Calculated properties

* C15H13ClN2OS (P-1, no. 2): r2SCAN+rVV10 electrons per atom (filled shells, C 2p) 2.7, band centre from the valence band top (filled shells, C 2p) -5.15 eV, electrons per atom (filled shells, H 1s) 0.7, band centre from the valence band top (filled shells, H 1s) -5.98 eV, electrons per atom (filled shells, O 2p) 4.1, band centre from the valence band top (filled shells, O 2p) -4.96 eV
* Ca4MgZn (P4/mmm, no. 123): r2SCAN electrons per atom (filled shells, Zn 3d) 10, band centre from the Fermi level (filled shells, Zn 3d) -7.13 eV
* AgCoH6K2 (P-3m1, no. 164): r2SCAN electrons per atom (filled shells, K 3p) 6.0, band centre from the valence band top (filled shells, K 3p) -13.50 eV, electrons per atom (filled shells, Co 3d) 8.0, band centre from the valence band top (filled shells, Co 3d) -0.74 eV, electrons per atom (filled shells, Ag 4d) 9.8, band centre from the valence band top (filled shells, Ag 4d) -3.29 eV
* B4Co4Sm (P4_2/n, no. 86): r2SCAN electrons per atom (filled shells, Sm 5d) 2.2, band centre from the Fermi level (filled shells, Sm 5d) -3.76 eV, electrons per atom (filled shells, Co 3d) 7.8, band centre from the Fermi level (filled shells, Co 3d) -2.47 eV, electrons per atom (filled shells, B 2p) 2.6, band centre from the Fermi level (filled shells, B 2p) -4.50 eV
* Ba2Pd5Sn4 (Fmmm, no. 69): r2SCAN electrons per atom (filled shells, Ba 5p) 6.0, band centre from the Fermi level (filled shells, Ba 5p) -14.03 eV, electrons per atom (filled shells, Pd 4d) 9.4, band centre from the Fermi level (filled shells, Pd 4d) -3.15 eV, electrons per atom (filled shells, Sn 5s) 1.5, band centre from the Fermi level (filled shells, Sn 5s) -7.67 eV
* AgCa2Ge4Ir3 (P-4m2, no. 115): r2SCAN electrons per atom (filled shells, Ge 4p) 3.0, band centre from the Fermi level (filled shells, Ge 4p) -3.82 eV
* Ag3GdTe3 (R-3, no. 148): r2SCAN+rVV10 electrons per atom (filled shells, Ag 4d) 9.9, band centre from the valence band top (filled shells, Ag 4d) -4.31 eV, electrons per atom (filled shells, Gd 5d) 2.0, electrons per atom (filled shells, Gd 4f) 7.1, band centre from the valence band top (filled shells, Gd 4f) -5.67 eV, electrons per atom (filled shells, Te 5s) 1.8
* AuK5O2Po (P4/mmm, no. 123): r2SCAN+rVV10 electrons per atom (filled shells, O 2p) 5.2, band centre from the valence band top (filled shells, O 2p) -1.82 eV